AMSET without the carriers' screening of phonons (r²SCAN's bands fitted to HSE06's, with spin-orbit coupling) run on RbScTe2 (R-3m) finished: n-type carrier mobility at 600 K computed with AMSET = 10 cm²/(V s), S (AMSET, ne = 10¹⁹ cm⁻³, T = 600 K) = -452 μV K⁻¹, σ (AMSET, ne = 10¹⁹ cm⁻³, T = 600 K) = 15 S/cm, μe (AMSET, 600 K, second-best axis) = 12 cm²/(V s), μe (n = 10¹⁹ cm⁻³, 600 K, AMSET) = 9 cm²/(V s), polar optical phonon scattering rate of electrons in the pure crystal at 600 K = 265.1 per ps